Computed values

crystal  symmetry  method  unit cell volume (16 atoms) [Å³]
K₂AuAs  Cmcm, #63  r2SCAN meta-GGA  471.7